DFT results

Q: What does vdW-DF3-opt1 give for Zn3S2Se in Imm2?
A: The volume is 20.2 Å³ per atom.

Q: What does DFT-PBEsol give for monoclinic K₂BaCd₂Se₄ in C2/m?
A: The volume is 32.0 Å³ per atom.

Q: What does DFT-r2SCAN give for Sc2NbMn5B2 in P4/mbm?
A: The volume is 13.2 Å³ per atom.

Q: What does DFT-r2SCAN give for Hf2B in C2/m?
A: The volume is 16.2 Å³ per atom.

Q: What does DFT-r2SCAN give for orthorhombic La₂TeSeF₂ in Amm2?
A: The volume is 22.9 Å³ per atom.

Q: What does DFT-r2SCAN give for monoclinic RbKAuSb in P2₁/m?
A: The volume is 35.8 Å³ per atom.

Q: What does WC give for hexagonal LaRuP in P6₃/mmc?
A: The volume is 20.1 Å³ per atom.

Q: What does DFT-HSE06 give for trigonal Cd₃Mg₃S₄Te₂ in P3m1?
A: The volume is 27.3 Å³ per atom.